PET-MAD-S 1.6 (machine-learned potential) gives Cu₂AlBSe₄ in I-4, No. 82 (+3% uniaxial strain along [001], other dimensions held) a lowest Γ-point phonon frequency excluding acoustic modes (imaginary reported as negative) of 70.68 cm-1. PBEsol+D3 predicts that PNO₂F₆ in Cmmm, No. 65 (at 1 GPa) (remark: doubtful: it relaxed to a cell whose proportions differ from the given one's by over 8%) has a lowest Γ-point phonon frequency excluding acoustic modes (imaginary reported as negative) of -56.31 cm-1. HSE06 gives Ta3MnRh4 in I4/mmm a lowest Γ-point phonon frequency excluding acoustic modes (imaginary reported as negative) of 35.44 cm-1. r2SCAN gives YRuIr in Imma, No. 74 (+3% biaxial strain in the (001) plane) a lowest Γ-point phonon frequency excluding acoustic modes (imaginary reported as negative) of -37.44 cm-1. PBEsol predicts that BaIrPdO₆ in P312, No. 149 (-2.4% biaxial strain in the (0001) plane) has a lowest Γ-point phonon frequency excluding acoustic modes (imaginary reported as negative) of 87.28 cm-1. r2SCAN predicts that Cu₂CdPbS₄ in I-42m, No. 121 has a lowest Γ-point phonon frequency excluding acoustic modes (imaginary reported as negative) of 62.49 cm-1. PBEsol predicts that Mg₃CaO₄ in Cmmm, No. 65 has a lowest Γ-point phonon frequency excluding acoustic modes (imaginary reported as negative) of 204.9 cm-1, a lattice thermal conductivity at room temperature, averaged over x, y and z of 15.34 W/(m·K) and an average lattice thermal conductivity of the isotopically pure crystal at room temperature of 15.73 W/(m·K). r²SCAN+rVV10 predicts that In2PbGeTe2 in Cm (+3% biaxial strain in the (001) plane, other dimensions held) (remark: doubtful: differences from other cells or methods may come from unequal k-meshes, smearings or other settings) has a lowest Γ-point phonon frequency excluding acoustic modes (imaginary reported as negative) of 27.98 cm-1. r2SCAN gives calcium nitride (Ca₃N₂) in P-3m1, No. 164 (+2.4% biaxial strain in the (10-10) plane, other dimensions held) a lowest Γ-point phonon frequency excluding acoustic modes (imaginary reported as negative) of 105.6 cm-1. PBEsol predicts that Pb₃GeS₄ in Amm2, No. 38 (on the lattice of Pb3SnS4) has a lowest Γ-point phonon frequency excluding acoustic modes (imaginary reported as negative) of -104.6 cm-1. r2SCAN predicts that CdZnSe₂ in Pmc2₁, No. 26 has a lowest Γ-point phonon frequency excluding acoustic modes (imaginary reported as negative) of 37.19 cm-1, a lattice thermal conductivity at room temperature, averaged over x, y and z of 6.073 W/(m·K) and an average lattice thermal conductivity of the isotopically pure crystal at room temperature of 6.202 W/(m·K). PET-OMat-S (machine-learned potential) gives Hg₂GeSiAs₄ in I-4, No. 82 (+2% uniaxial strain along [001], other dimensions held) a lowest Γ-point phonon frequency excluding acoustic modes (imaginary reported as negative) of 24.52 cm-1. HSE06 predicts that CsLiI₂ in P4/nmm, No. 129 has a lowest Γ-point phonon frequency excluding acoustic modes (imaginary reported as negative) of 20.65 cm-1. PBEsol predicts that spinel cadmium indate in Fd-3m, No. 227 has a lowest Γ-point phonon frequency excluding acoustic modes (imaginary reported as negative) of 82.33 cm-1. HSE06+D3 gives Mg2BrI3 in Pm a lowest Γ-point phonon frequency excluding acoustic modes (imaginary reported as negative) of 64.07 cm-1. PBEsol predicts that MgAg₂SnS₄ in P-42m, No. 111 has a lowest Γ-point phonon frequency excluding acoustic modes (imaginary reported as negative) of 21.95 cm-1, a lattice thermal conductivity at room temperature, averaged over x, y and z of 1.412 W/(m·K) and a κL (⊥ c, 300 K) of 1.535 W/(m·K).